Formula; Symmetry; Theory; C* value in CIELAB colour space; Perceptual lightness L*; b* color value (+ yellow, − blue); Smallest principal value of ħω_p [eV]; Ratio of the second-largest to the largest principal plasma energy; Flat-surface solar absorptance [%]
monoclinic ZnSc8Ti9N18; C2/m; DFT (r2SCAN); 11; 51; -8; 4.15; 0.97; 50